| compound | space group | theory | result |
|---|---|---|---|
| Zr4GeCdC2 | P-6m2 | DFT (PBEsol) | volume of the unit cell (8 atoms) 136.1 Å³ |
| trigonal ordered ZnS0.5Se0.5 | P3m1, #156 | PET-OMat-S (machine-learned potential) | volume of the unit cell 350.3 Å³; number of atoms in the cell 16 |
| CrMnCl6 | R3 | DFT-LDA | volume of the unit cell (hexagonal axes) 465.3 Å³; number of formula units Z 3 |
| tetragonal NbIn2 | P4/mmm, #123 | hybrid DFT (HSE06) | volume of the unit cell (Z = 1) 64.36 Å³; volume per atom 21.45 Å³ |